Q: What does r2SCAN meta-GGA give for Sc3PdAuIn3 (space group P-6, no. 174)?
A: The spectral width of the indefinite-permittivity range is 0.00 eV and the average interband ε₂ between 800 and 2500 nm is 40.

Task: estimate the DFT-LDA result for SrClBr (space group P4/nmm, no. 129).
Answer: volume 29 Å³/atom

Q: What does EAM (force field) give for Co4Pd4Pt5 (space group I4/m, no. 87)?
A: The arithmetic mean of the Voigt and Reuss shear moduli is 71.15 GPa, the Young's modulus E in the Hill approximation is 194.9 GPa, the elastic stiffness coefficient c11 is 311.1 GPa, the elastic stiffness coefficient c12 is 210.9 GPa, the elastic stiffness coefficient c13 is 222.4 GPa and the elastic stiffness coefficient c33 is 315.1 GPa.

Q: What does HSE06 + SOC give for the In0.25Al0.4375Ga0.3125As0.5P0.5/GaAs heterojunction, coherently strained to (001)-oriented GaAs?
A: The conduction band lineup (GaAs measured from In0.25Al0.4375Ga0.3125As0.5P0.5) is -0.241 eV, the valence band lineup (In0.25Al0.4375Ga0.3125As0.5P0.5 measured from GaAs) is -0.445 eV, the computed bandgap of In0.25Al0.4375Ga0.3125As0.5P0.5 is 1.990 eV and the computed bandgap of GaAs is 1.304 eV.

Q: What does HSE06 + SOC give for AlAs0.6875Sb0.3125/In0.8125Al0.1875P on InP(001)?
A: The conduction band lineup (In0.8125Al0.1875P measured from AlAs0.6875Sb0.3125) is -0.258 eV, the valence band lineup (AlAs0.6875Sb0.3125 measured from In0.8125Al0.1875P) is 0.411 eV, the computed bandgap of AlAs0.6875Sb0.3125 is 1.523 eV and the computed bandgap of In0.8125Al0.1875P is 1.676 eV.

Q: What does HSE06+BSE give for SrNiSeO6 (space group P312, no. 149)?
A: The optical gap (lowest bright exciton) is 2.228 eV.

Q: What does r²SCAN+rVV10 give for BaLa5Te6 (space group C2/m, no. 12)?
A: The DOS-weighted average of E − E_F over occupied Te 5s states is -12.13 eV, the number of 5p electrons per tellurium atom in filled states is 4.5 and the DOS-weighted average of E − E_F over occupied Te 5p states is -3.89 eV.

Q: What does r²SCAN + SOC give for electrons in CuGaTeSe (space group Cc) (remark: The undoped crystal's own electrons and holes change the coefficient by 10 μV/K or more up to 10¹⁸ per cm³ at 900 K, and the second set's often at heavier doping and lower temperature too. Those values hang on the gap, and on giving electrons and holes the same relaxation time. r2SCAN usually makes a gap too narrow. HSE06 gives these bands a gap of 1.26 eV)?
A: The S at carrier concentration 1e+18 cm⁻³ and T = 300 K is -185 μV K⁻¹, the S at carrier concentration 1e+19 cm⁻³ and T = 300 K is -62 μV K⁻¹ and the S at carrier concentration 1e+20 cm⁻³ and T = 300 K is -51 μV K⁻¹.